DFT results

With r2SCAN+rVV10, we obtain for Fr$_{2}$ErAgBr$_{6}$ [#225] a m$_{e}$* of 0.29 m_0.

Calculations on SrGd2Al2O7 [I4/mmm] with DFT-r2SCAN yield a m$_{e}$* of 1.40 m_0.